Ga2Pd5Ge [Pbam]; r2SCAN meta-GGA; cell volume 237.1 Å³; number of formula units Z 2; volume per atom 14.82 Å³
TaBaP2 [R-3m]; OFR2; cell volume (hexagonal axes) 262.9 Å³; number of formula units Z 3
AlRhTh [P-62m]; r2SCAN meta-GGA; cell volume (9 atoms) 184.7 Å³
PdS [P4_2/mmc]; DFT-LDA; cell volume (4 atoms) 71.93 Å³
PbAg2BeSe4 [I-4]; SCAN+rVV10; cell volume (Z = 2) 395.9 Å³
Nb3Cr2N5 [P-6m2]; PET-OMat-S (machine-learned potential); cell volume 100.6 Å³; number of formula units Z 1
Be2SnZn2Te5 [Imm2]; HSE06 hybrid DFT; cell volume 564.7 Å³; number of atoms in the cell 20
FeCo2O4 [Imma]; r²SCAN+U; cell volume (Z = 4) 283.4 Å³
BiAgSe2 [P-3m1]; r²SCAN+rVV10; cell volume 99.04 Å³; number of formula units Z 1
Al3InAs2Sb2 [Cm]; r2SCAN meta-GGA; cell volume 437.7 Å³; number of formula units Z 2
Pd3Fr2S4 [Fmmm]; r²SCAN+rVV10; cell volume 965.2 Å³; number of atoms in the cell 36
Mg2CaEu3 [P4/mmm]; GGA-PBEsol; cell volume (Z = 1) 202.6 Å³
Zn4SeO7 [F-43m]; DFT-LDA; cell volume 578.1 Å³; number of atoms in the cell 48
Au3Pd [I4/mmm]; HSE06 hybrid DFT; cell volume 134.9 Å³; number of formula units Z 2
AuMgSrSi2 [I-4m2]; r²SCAN-L; cell volume (Z = 2) 205.2 Å³
ZnCd3Te4 [P-43m]; PET-MAD-S 1.6 (machine-learned potential); cell volume 267.1 Å³; number of formula units Z 1